Calculated properties

OSb3Y4 (space group P4/nmm, #129), (110) face by r2SCAN -> adsorption energy of intact H2 (r²SCAN) -0.16 eV